First-principles data

formula & space group & case & functional & result \\
\hline
RuAl$_{7}$ & P2/m & - & PBEsol+DMFT & maximum PM-phase persistent d-shell moment 0.077 Bohr magnetons; max. d-shell μ$_{inst}$ 1.407 Bohr magnetons; mass enhancement factor 1.039 \\
Ca$_{6}$TaO$_{8}$ & I4/mmm & - & HSE & DOS within ~0.4 eV of E$_{F}$ 0.281 states/eV per atom \\
Sr$_{2}$CaSe$_{3}$ & P$\bar{3}$m1 & 600 K & r2SCAN+rVV10 & lattice contribution to the thermal conductivity 4.1 W/mK; monoisotopic lattice thermal conductivity 4.2 W/mK; lattice thermal conductivity κ$_{L}$ for 100 nm grains 3.3 W/mK; lattice heat diffusivity 2.9 mm²/s; isochoric heat capacity Cv 1.42 MJ/(m³ K); heat-capacity-weighted anharmonic linewidth (% of frequency) 2.1 \\
RbUPuO$_{6}$ & C2/m & - & r²SCAN & electron effective mass m* 31.00 m_e \\
Al2BAs3 & P3m1 & +3% biaxial strain in the (0001) plane, other dimensions held & PBEsol+D3 & elastic strain energy 19.73 meV/atom; direction-averaged in-plane stress σ$_{ip}$ (positive for tension) 5.141 GPa \\
MoO$_{3}$ (100) & I23 & - & r²SCAN & surface formation energy 0.35 J m-2 \\
Sc5Co4Ni & P4/mmm & +1.6% uniaxial strain along [100] & rMS-RPBEl & total magnetic moment per atom 0.14 μB/atom \\
AlCrTiO6 & P42nm & - & r2SCAN+U & d$_{NN}$(Cr–O) 1.83 angstrom; d$_{NN}$(Al–O) 1.88 angstrom; d$_{NN}$(Ti–O) 1.88 angstrom \\
TlOsH$_{2}$Br$_{8}$ & C2/m & - & r2SCAN+rVV10 & m*$_{DOS}$ (electrons) 2.1 m_e; effective density of states for electrons at room temperature 7.6e+19 per cm³; ΔE to next CB (same spin) 0.08 eV; m$_{h}$ 1.0 m_e; hole density-of-states effective mass 3.7 m_e; effective density of states at the valence band edge at room temperature 1.8e+20 per cm³ \\
Tl$_{2}$Ag$_{4}$La$_{2}$ThTe$_{8}$ & C2/m & temperature: 300 & Boltzmann equation in PET-MAD, on a structure that the potential relaxed and DFT didn't & Tr(κ$_{L}$)/3 at room temperature (BTE, ML interatomic potential) 0.35 W/mK; largest eigenvalue of the κ$_{l}$ tensor at room temperature (MLIP + BTE) 0.53 W/mK; LTC in the most thermally resistive direction at room temperature from the phonon Boltzmann equation with MLIP force constants 0.19 W/mK; κ$_{ph}$ anisotropy ratio (max/min, 300 K, MLFF + BTE) 2.84; directionally averaged lattice thermal conductivity κ$_{L}$ of the isotopically pure crystal at room temperature from the phonon BTE with an ML potential 0.35 W/mK; average fractional linewidth Γ/ω at room temperature from the phonon BTE with an ML potential 6.03 % \\
In$_{3}$AsTeSe$_{2}$ & Cm & - & r²SCAN & clamped-ion permittivity ε$_{∞}$ computed with the r2SCAN functional 8.40 \\
Mg$_{14}$CoVO$_{16}$ & Pmmm & 600 K & r2SCAN+U & cutoff frequency for 50% of the phonon heat transport 99 1/cm; cutoff frequency for 90% of the phonon heat transport 326 1/cm \\